DFT results

r²SCAN+U run on AlCrSnO6 (space group P4_2nm), evaluated at temperature T = 600 K finished: median mean free path of heat-carrying phonons = 13 nm, median group velocity of heat-carrying phonons = 4.0 km s⁻¹, median relaxation time τ of the heat carriers = 3.1 ps
PBEsol+DMFT run on TiAsSe (space group C2/m) finished: maximum long-time d-shell magnetic moment in the paramagnetic phase = 0.005 Bohr magnetons, maximum instantaneous local moment of a d shell = 1.566 Bohr magnetons, quasiparticle mass enhancement = 1.085
r²SCAN+U run on Ac2NiCoO6 (space group R-3) finished: nearest-neighbour Co–O distance = 1.91 Å, nearest-neighbour Ni–O distance = 2.01 Å, nearest-neighbour Ac–O distance = 2.67 Å
DFT (r2SCAN) run on LaWN3 (space group R3m) finished: hull distance = 17 meV atom⁻¹, cohesive energy per atom = 6.46 eV atom⁻¹, ρ = 9.29 g/cm³, heat of formation with spin-orbit effects included = -1.192 eV atom⁻¹